{"compound": "Co7Ag", "space_group": "P-6m2", "method": "DFT-PBEsol", "volume of the conventional unit cell [Å³]": 89.13, "number of atoms in the cell": 8}
{"compound": "ScBa2TaO6", "space_group": "#25", "method": "DFT-r2SCAN", "unit cell volume [Å³]": 141.1, "number of formula units Z": 1}
{"compound": "TiRh3Zn2", "space_group": "P-3m1", "method": "r²SCAN+rVV10", "unit cell volume (6 atoms) [Å³]": 80.94}
{"compound": "BaPbHf2O6", "space_group": "P4/mmm", "method": "MACE-MPA-0+D3(BJ) (machine-learned potential)", "cell volume V [Å³]": 144.1, "number of atoms in the cell": 10}
{"compound": "SiBi3O7", "space_group": "C2221", "method": "DFT-PBEsol", "cell volume [Å³]": 577.3, "number of atoms in the cell": 44, "volume per atom [Å³]": 13.12}
{"compound": "K16Si7O12", "space_group": "#218", "method": "DFT-r2SCAN", "conventional cell volume (Z = 2) [Å³]": 1375, "volume per atom [Å³]": 19.64}
{"compound": "LuCu3Se2I2", "space_group": "#160", "method": "DFT-HSE06", "conventional cell volume (hexagonal axes, 24 atoms) [Å³]": 608.2, "volume per atom [Å³]": 25.34}
{"compound": "Sn5S3Se7", "space_group": "#8", "method": "PBE+D3(BJ)", "cell volume [Å³]": 742.4, "number of atoms in the cell": 30}